Computed values

With GGA-PBEsol, we obtain for tetragonal SnPu3 [P4mm] a density of 15.03 g/cm³, a mean distance to the nearest neighbour of 3.166 Å, a lattice constant a of 4.534 Å, a lattice constant c of 4.573 Å and a mean distance from the Sn site to its 12 nearest neighbours of 3.215 Å.